DFT results

At the GFN1-xTB (tight binding) level, NbMoSSe3 (Pmm2) shows a unit cell volume of 220.0 Å³ and a number of atoms in the cell of 12.

According to r²SCAN, CuIr$_2$Mg (C2/m) has a cell volume of 112.5 Å³, a number of formula units Z of 2 and a volume per atom of 14.06 Å³.

At the r2SCAN+U level, FeNi$_6$O$_7$ (C2) shows a cell volume V (56 atoms) of 522.5 Å³.

At the PBEsol level, Au$_3$Yb (Pmmn) shows a cell volume V of 151.1 Å³ and a number of formula units Z of 2.

According to MACE-MPA-0 (machine-learned potential), GaCuOS (R-3m) has a volume of the unit cell (hexagonal axes, 24 atoms) of 311.9 Å³.

At the r²SCAN level, PdLaSi$_3$ (I4mm) shows a cell volume V of 183.8 Å³ and a number of formula units Z of 2.

According to PET-OMat-S (machine-learned potential), Mg2Cd2S3Se (Cm) has a unit cell volume of 407.6 Å³ and a number of formula units Z of 2.

According to r2SCAN+rVV10, GeSb4Se4 (P-3m1) has a unit-cell volume (Z = 1) of 245.2 Å³ and a volume per atom of 27.25 Å³.

According to revPBE+D3, GeSiO$_4$ (C222$_1$) has a unit cell volume (24 atoms) of 318.1 Å³.

At the r²SCAN level, SiF$_4$ (I$\bar{4}$3m) shows a unit cell volume (Z = 2) of 154.7 Å³ and a volume per atom of 15.47 Å³.

According to LDA, Bi$_2$HfBa (R$\bar{3}$m) has a conventional cell volume (hexagonal axes) of 383.0 Å³ and a number of formula units Z of 3.

At the PBEsol level, Ga$_3$PSb$_2$ (Imm2) shows a cell volume of 304.9 Å³ and a number of atoms in the cell of 12.

At the MACE-MPA-0 (machine-learned potential) level, PbSi$_4$C$_4$Sn (Imm2) shows a cell volume of 282.3 Å³ and a number of formula units Z of 2.

According to optB86b-vdW, SbTe$_2$ (C2/m) has a volume of the unit cell of 802.1 Å³ and a number of formula units Z of 8.

At the PET-OMat-S (machine-learned potential) level, BTaC2 (P3m1) shows a unit-cell volume of 83.88 Å³, a number of atoms in the cell of 8 and a volume per atom of 10.48 Å³.

According to r²SCAN, PdTbSb$_2$ (P4/nmm) has a unit cell volume (Z = 2) of 188.3 Å³ and a volume per atom of 23.54 Å³.